Calculated properties

Crystal  Symmetry  Functional  Remark  Result  measured
Bi2BrF5  No. 71  DFT (r2SCAN)  -  average QTAIM charge of Bi 2.22 e; average QTAIM charge of Br -0.62 e; average QTAIM charge of F -0.76 e  -
4H-ZnS  No. 186  DFT (r2SCAN)  -  E_f -0.98 eV per atom  ZnS (zincblende, F-43m): formation enthalpy -206 kJ/mol, or -1.068 eV/atom (298.15 K)
Sc3Co2Zn  No. 123  DFT (r2SCAN)  metallic, and in good metals electrons carry most of the heat  K/G 1.56; longitudinal speed of sound 5.65 km/s; shear wave velocity 3.32 km/s; v_m 3.68 km/s; Θ_D 430 K; minimum lattice thermal conductivity κ_min 1.1 W/(m·K)  -
Ba8PtGa2  No. 12  r²SCAN+rVV10  -  net magnetization 0.011 T; spin polarization P at the Fermi energy -6 %  -